Calculated properties

[DFT (r2SCAN)] IrGa3 in Cmcm: minimum Ir–Ga interatomic distance = 2.52 Å, Ga–Ga nearest-neighbor distance = 2.57 Å
[DFT (r2SCAN)] tetragonal intermetallic NiZnGa4 in I4/mcm, no. 140: B0 = 97 GPa
[DFT (r2SCAN)] Ba2ZrTiN4 in P4mm, at 600 K: a-axis phonon thermal conductivity κph = 3.5 W m-1 K-1, b-axis lattice thermal conductivity = 3.5 W m-1 K-1, lattice thermal conductivity along the c axis = 2.4 W m-1 K-1
[r²SCAN with spin–orbit coupling] trigonal Ba3MgSi2O8 in P-3, no. 147, mobile holes (h⁺) (remark: The holes are so heavy that they may hop rather than move in bands, which the calculation assumes): 600 K Seebeck coefficient when doped to 1e+18 carriers per cubic centimeter = 792 uV/K, 600 K Seebeck coefficient when doped to 1e+19 carriers per cubic centimeter = 594 uV/K, 600 K Seebeck coefficient when doped to 1e+20 carriers per cubic centimeter = 396 uV/K, 600 K Seebeck coefficient when doped to 1e+21 carriers per cubic centimeter = 202 uV/K